Calculated properties

formula	symmetry	case	theory	K0 [GPa]
In1 N1 Y3	Pm-3m	same cell size and shape as Y3TiN	PBEsol	95